PET-OMAD-S (machine-learned potential) gives ordered In$_{0.5}$Ga$_{0.5}$O (R$\bar{3}$m) a unit cell volume (hexagonal axes, 12 atoms) of 152.9 Å³.
DFT (PBEsol) predicts that Ca$_{2}$Cu$_{3}$Zn (R$\bar{3}$m) has a volume of the conventional unit cell (hexagonal axes) of 311.9 Å³ and a number of atoms in the cell of 18.
DFT (r2SCAN) gives LiMnTa$_{2}$O$_{6}$ (R3) a unit cell volume (hexagonal axes, 30 atoms) of 332.4 Å³ and a volume per atom of 11.08 Å³.
r2SCAN+rVV10 gives Fe2Co3Ni (P4mm) a conventional cell volume (Z = 1) of 65.88 Å³.
SCAN gives RuCoB$_{2}$ (P2$_{1}$/m) a volume of the conventional unit cell (Z = 2) of 68.70 Å³.
DFT (PBEsol) predicts that CuAgZnGeS$_{4}$ (I$\bar{4}$) has a unit cell volume of 311.9 Å³ and a number of atoms in the cell of 16.
PET-OMAD-S (machine-learned potential) predicts that Sc4PTeSeS (P2/m) has a unit cell volume of 157.8 Å³ and a number of atoms in the cell of 8.
hybrid DFT (HSE06) gives AgErTe$_{2}$ (R$\bar{3}$m) a volume of the conventional unit cell (hexagonal axes) of 348.4 Å³, a number of atoms in the cell of 12 and a volume per atom of 29.04 Å³.
hybrid DFT (HSE06) predicts that MnNi$_{2}$In$_{3}$ (P4/mmm) has a unit cell volume of 99.94 Å³, a number of formula units Z of 1 and a volume per atom of 16.66 Å³.
DFT (r2SCAN) gives KNaTa2S6 (P4/mmm) a unit cell volume of 224.6 Å³ and a number of atoms in the cell of 10.
PET-OMat-S (machine-learned potential) predicts that Nb2CN (P3m1) has a volume of the unit cell (Z = 1) of 55.91 Å³ and a volume per atom of 13.98 Å³.
DFT (r2SCAN) predicts that Ti4CrGa3 (I4/mcm) has a volume of the conventional unit cell (Z = 4) of 507.2 Å³.
r2SCAN+rVV10 gives CaZrAs$_{2}$ (R$\bar{3}$m) a unit cell volume (hexagonal axes) of 274.1 Å³ and a number of atoms in the cell of 12.
DFT (r2SCAN) predicts that BaHfP$_{2}$ (R$\bar{3}$m) has a volume of the conventional unit cell (hexagonal axes, Z = 3) of 294.2 Å³.
DFT (PBE) predicts that Li$_{2}$B$_{4}$O$_{7}$ (LTB) (I4$_{1}$cd) has a cell volume V (104 atoms) of 996.3 Å³ and a volume per atom of 9.580 Å³.
DFT-LDA gives TaMoAs$_{2}$ (Imm2) a volume of the unit cell (8 atoms) of 129.8 Å³.